Simulation summary

r²SCAN predicts that KNa3Np2S6 (space group C2/m) has an E_hull of 72 meV per atom, an E_coh per atom of 4.23 eV per atom, a volumetric mass density of 4.39 g/cm³ and an energy of formation including the spin-orbit interaction of -1.685 eV per atom.